{"compound": "Ba2Al", "space_group": "I4/mmm", "method": "r2SCAN+rVV10", "ΔE_hull [meV/atom]": 62, "cohesive energy [eV per atom]": 2.85, "DOS at E_F [per eV per atom]": 0.60, "band value of the electronic specific heat coefficient [mJ/(mol K²)]": 4.26, "crystallographic density D_x [g/cm^3]": 3.73}